Simulation summary

K2AgNiBr6 (potassium silver nickel bromide) in No. 87 by r²SCAN+U+rVV10 → ρλ figure of merit along the worst transport axis 326 ×10⁻¹⁶ Ω m², charge-current spin polarization P_j 100 %
intermetallic Zr3Ni5 in No. 63 by r2SCAN → ρλ figure of merit along the worst transport axis 24.2 ×10⁻¹⁶ Ω m²
intermetallic La3Ni2 in No. 167 by r2SCAN → ρλ figure of merit along the worst transport axis 36.9 ×10⁻¹⁶ Ω m²
intermetallic NbPd12Al3 in No. 123 by r2SCAN → ρλ figure of merit along the worst transport axis 27.9 ×10⁻¹⁶ Ω m²
intermetallic YNi4ZnGa2 in No. 166 by r2SCAN → ρλ figure of merit along the worst transport axis 21.3 ×10⁻¹⁶ Ω m²
intermetallic Mg3ZrCu8 in No. 156 by r2SCAN → ρλ figure of merit along the worst transport axis 17.0 ×10⁻¹⁶ Ω m²
intermetallic Y2Co2Ni15 in No. 166 by r2SCAN → ρλ figure of merit along the worst transport axis 15.8 ×10⁻¹⁶ Ω m², charge-current spin polarization P_j 62 %
Ta2VSe2S4 in No. 160 by r²SCAN+rVV10 → ρλ figure of merit along the worst transport axis 967 ×10⁻¹⁶ Ω m², charge-current spin polarization P_j 22 %
intermetallic Nb12RhSn3 in No. 47 by r2SCAN → ρλ figure of merit along the worst transport axis 29.4 ×10⁻¹⁶ Ω m²
La3Rh7Ge2 in R-3m by r2SCAN → ρλ figure of merit along the worst transport axis 21.9 ×10⁻¹⁶ Ω m²
intermetallic MoNi5 in No. 189 by r2SCAN → ρλ figure of merit along the worst transport axis 11.0 ×10⁻¹⁶ Ω m², charge-current spin polarization P_j -1 %
intermetallic MnPt5Zn2 in No. 139 by r2SCAN → ρλ figure of merit along the worst transport axis 23.0 ×10⁻¹⁶ Ω m²
intermetallic Cu3AgAl2 in No. 15 by r2SCAN → ρλ figure of merit along the worst transport axis 17.1 ×10⁻¹⁶ Ω m²
InZr5S8 (indium zirconium sulfide) in No. 12 by r2SCAN → ρλ figure of merit along the worst transport axis 73.4 ×10⁻¹⁶ Ω m²
intermetallic TiAl5 in No. 65 by r2SCAN → ρλ figure of merit along the worst transport axis 14.0 ×10⁻¹⁶ Ω m²
C14 Laves phase DyMg2 by r2SCAN → ρλ figure of merit along the worst transport axis 18.4 ×10⁻¹⁶ Ω m²
intermetallic Mg2Au2Zn in No. 71 by r2SCAN → ρλ figure of merit along the worst transport axis 12.9 ×10⁻¹⁶ Ω m²
intermetallic Sc2CuGa9 in No. 123 by r2SCAN → ρλ figure of merit along the worst transport axis 17.4 ×10⁻¹⁶ Ω m²
Tl3Ag2PaSe6 (thallium silver protactinium selenide) in No. 12 by r²SCAN+rVV10 → ρλ figure of merit along the worst transport axis 402 ×10⁻¹⁶ Ω m²
intermetallic Ti4VFe3 in No. 123 by r2SCAN → ρλ figure of merit along the worst transport axis 32.8 ×10⁻¹⁶ Ω m²
RhNb3Te6 in P6322 by r2SCAN → ρλ figure of merit along the worst transport axis 65.9 ×10⁻¹⁶ Ω m²
Ru5ZnSi4 (ruthenium zinc silicide) in No. 123 by r2SCAN → ρλ figure of merit along the worst transport axis 35.9 ×10⁻¹⁶ Ω m²
ScNi6Ge6 in P6/mmm by r2SCAN → ρλ figure of merit along the worst transport axis 36.4 ×10⁻¹⁶ Ω m²
intermetallic SrPtZn2Ga in No. 44 by r2SCAN → ρλ figure of merit along the worst transport axis 20.2 ×10⁻¹⁶ Ω m²